Computed values

| Formula | Space group | Case | Functional | Remark | Result |
|---|---|---|---|---|---|
| GaPdLa2 | #123 | - | DFT-PBEsol | - | directionally averaged resistivity–mean free path product 18.80 10⁻¹⁶ Ω m²; ρ_0λ within the basal plane 18.70 10⁻¹⁶ Ω m²; ρ_0λ along c 19.02 10⁻¹⁶ Ω m²; isotropic Poisson ratio (VRH) 0.373; polycrystalline longitudinal sound velocity 3.469 km s⁻¹; transverse sound velocity v_t of the polycrystalline aggregate 1.561 km s⁻¹ |
| A15 PtNb3(110) surface | #223 | Nb termination above Nb and Pt | DFT-r2SCAN | - | electron work function 3.99 eV |
| CeVO3 (cerium(III) vanadium(III) oxide) | #62 | (100) face | DFT-r2SCAN | - | surface energy γ 1.39 J/m2 |
| SnMnF6 | #148 | - | r2SCAN + spin-orbit coupling | - | magnetic anisotropy constant K 0.013 MJ/m³; MAE 0.0094 meV per magnetic atom |
| CaF2 (calcium fluoride) | #225 | Na–Na defect pair (Na_Ca–Na_Ca) | PBE0 | - | association energy (> 0 is attractive) for (Na_Ca-Na_Ca) (q = +1) from Na_Ca (q = 0) + Na_Ca (q = +1) 0.43 eV; association energy (> 0 is attractive) for (Na_Ca-Na_Ca) (q = 0) from Na_Ca (q = 0) + Na_Ca (q = 0) 0.44 eV; association energy (> 0 is attractive) for (Na_Ca-Na_Ca) (q = -1) from Na_Ca (q = -1) + Na_Ca (q = 0) 0.33 eV; association energy (> 0 is attractive) for (Na_Ca-Na_Ca) (q = -2) from Na_Ca (q = -1) + Na_Ca (q = -1) -0.52 eV |
| ordered Mg0.5Cd0.5S | #156 | +1% biaxial strain in the (10-10) plane | PET-OMAD-S (machine-learned potential) | - | cell volume per atom 23.8 A^3/atom |
| K2RuCl6 (potassium hexachlororuthenate(IV)) | #12 | - | DFT-r2SCAN | - | TD-DFT optical penetration depth δ_p at λ = 30.4 nm 83.4 nm; TD-DFT optical penetration depth δ_p at λ = 58.4 nm 9.4 nm; reflectivity at 30.4 nm (TDDFT) 0.52 %; reflectivity at 58.4 nm (TDDFT) 8.8 % |
| Sn3STe2 | #8 | - | PET-OMat-S (machine-learned potential) | without LO-TO splitting | ω_max(Γ) 182 cm⁻¹ |
| SnCa2GeSe4 | #10 | - | RPA@r2SCAN | - | formation energy per atom -1.19 eV/atom |
| Be2ZnSe3 | Cc | +3.6% biaxial strain in the (001) plane | DD-r2SCANH | - | calculated E_g (direct) 4.041 eV |
| Y6Te5S | #12 | - | r2SCAN+rVV10 | - | imaginary part of the interband dielectric function at 0.5 eV 28; imaginary part of the interband dielectric function at 0.75 eV 35; imaginary part of the interband dielectric function at 1 eV 35; imaginary part of the interband dielectric function at 1.25 eV 32; imaginary part of the interband dielectric function at 1.5 eV 17; imaginary part of the interband dielectric function at 2 eV 6.9 |
| VMgAgO4 | #62 | hole-type charge carriers | r2SCAN + spin-orbit coupling | - | S (900 K, doping 1e+18 cm⁻³) 857 μV/K; S (900 K, doping 1e+19 cm⁻³) 658 μV/K; S (900 K, doping 1e+20 cm⁻³) 460 μV/K; S (900 K, doping 1e+21 cm⁻³) 262 μV/K |
| HgMgSi2P4 | #82 | Al-for-Si substitution (Al_Si), site 2b at 0 0 0.5 | r2SCAN with HSE06 band edges | - | E(0/-) - E_VBM 0.16 eV; E_CBM - E(0/-) 2.04 eV |
| Imma SiB3(110) deposited on 6H SiC(10-10) | - | - | r2SCAN+rVV10 with HSE06 band edges | - | valence band offset (SiB3 relative to SiC) 0.06 eV; conduction band offset (SiB3 relative to SiC) -0.67 eV |
| Cu3AgNi | #44 | -1.5% biaxial strain in the (001) plane | AM05 | - | density of states N(E) averaged over approximately E_F ± 0.2 eV 0.457 states/eV per atom |
| Fe17Y2C3 | #166 | neutral Y vacancy (V_Y), Y-rich | DFT-r2SCAN | - | formation energy E_f 5.19 eV |